Simulation summary

CrNiF6 [R-3] was studied in LDA (remark: doubtful: the run may have ended in a false, metastable or unconverged electronic or spin state), where its theoretical band gap equals 0.00 eV. AgNa2LaI6 [R3] (in the unit cell of KNa2LaI6) was studied in AM05, where its theoretical band gap equals 2.94 eV. Within G₀W₀@HSE06, wulfenite (PbMoO4) [I4_1/a] (at the r²SCAN equilibrium geometry) is found to have a theoretical band gap of 4.63 eV. Within HSE06, Na2S5 [Pccn] (nonmagnetic calculation) is found to have a theoretical band gap of 2.27 eV. Within vdW-DF-C09, the (010) surface of Cs2CaClI3 [Immm] (9.1 Å film) is found to have a theoretical band gap of 3.59 eV. PdSBr [C2/m] (biaxially strained by +3% in the (001) plane, cell otherwise fixed) was studied in evGW@r2SCAN, where its theoretical band gap equals 1.99 eV. Within HSE06, Mg2HfO4 [C2/m] is found to have a theoretical band gap of 5.55 eV. NbWMo6 [P4/mmm] was studied in r²SCAN, where its theoretical band gap equals 0.00 eV.